When AuInSc (space group P-62m, #189) is calculated with DFT-r2SCAN, the volume of the conventional unit cell is 183.6 Å³ and the number of atoms in the cell is 9.

We ran r2SCAN+rVV10 on K2CuTaSe4 (space group Fddd) and found that its cell volume V is 1822 Å³, its number of formula units Z is 8 and its volume per atom is 28.47 Å³.

We ran DFT-r2SCAN on CuIn (space group P63/mmc, #194) and found that its volume of the conventional unit cell is 74.45 Å³, its number of atoms in the cell is 4 and its volume per atom is 18.61 Å³.

We ran r2SCAN+rVV10 on As7Ge4InRb2 (space group Pmn21, #31) and found that its cell volume V (28 atoms) is 778.1 Å³.

When IrCuAl (space group P3m1) is calculated with DFT-PBEsol, the unit cell volume (3 atoms) is 40.17 Å³ and the volume per atom is 13.39 Å³.

We ran DFT-r2SCAN on G-phase Co16Ge7Hf6 and found that its cell volume is 1520 Å³ and its number of formula units Z is 4.

When BaCaTi2O6 (space group Fm-3m) is calculated with rigid-ion Morse (force field), the volume of the unit cell is 486.2 Å³ and the number of formula units Z is 4.

When Si2TiZr (space group Pmmm, #47) is calculated with DFT-r2SCAN, the volume of the unit cell is 64.93 Å³, the number of formula units Z is 1 and the volume per atom is 16.23 Å³.

When LuCu4Au (space group F-43m) is calculated with DFT-HSE06, the unit cell volume is 355.6 Å³ and the number of atoms in the cell is 24.

When FePt5 (space group Cmmm, #65) is calculated with PET-OMat-S (machine-learned potential), the unit cell volume (Z = 2) is 181.6 Å³ and the volume per atom is 15.13 Å³.

When AlO32W8Y7 (space group Fmm2, #42) is calculated with r2SCAN+U, the volume of the unit cell (Z = 4) is 2385 Å³.

When BaHf2Se8Sr3 (space group Pm, #6) is calculated with DFT-r2SCAN, the volume of the conventional unit cell is 442.4 Å³, the number of formula units Z is 1 and the volume per atom is 31.60 Å³.